Calculated properties

AMSET without the carriers' screening of phonons (r2SCAN's bands fitted to HSE06's, with spin-orbit coupling) predicts that rhombohedral Bi$_2$Te$_2$S in No. 166 has a Seebeck coefficient with 10¹⁹ electrons per cm³ at 600 K by AMSET of -301 μV/K, a rate at which polar phonons scatter electrons in the pure crystal at 600 K of 93.6 per ps and a conductivity with 10¹⁹ electrons per cm³ at 600 K by AMSET of 100 S/cm.